At the r²SCAN+rVV10 level, Na₂ZnSn₂S₆ (C2) shows a cell volume of 554.4 Å³ and a number of formula units Z of 2. At the rev-vdW-DF2 level, TiMnTe₄ (C2/m) shows a volume of the unit cell of 311.6 Å³, a number of formula units Z of 2 and a volume per atom of 25.97 Å³. According to OFR2, δ-NaAsSe₂ has a unit-cell volume (Z = 16) of 1632 Å³. At the PET-OMat-S (machine-learned potential) level, Ir₃Ru₂ (I4/mmm) shows a unit cell volume of 142.0 Å³ and a number of atoms in the cell of 10. At the r²SCAN+D3(BJ) level, KLiS (P6̄m2) shows a unit-cell volume (3 atoms) of 67.04 Å³. At the SevenNet-l3i5 (machine-learned potential) level, MnCoPdNi (Pmmm) shows a unit-cell volume (4 atoms) of 50.84 Å³. At the MS2 level, cubic SrF2 (Fm-3m) shows a cell volume of 196.0 Å³ and a number of formula units Z of 4. According to GAM, LiRuF₆ (P312) has a cell volume V of 101.8 Å³ and a number of atoms in the cell of 8.